Computed values

Formula  Space group  Method  Result
ZrSnMgSrO₆  I-4  rigid-ion Morse (force field)  unit cell volume (20 atoms) 258.1 Å³
Mo₂Ta₂C₃  R3m  HSE06  volume of the conventional unit cell (hexagonal axes) 242.8 Å³; number of atoms in the cell 21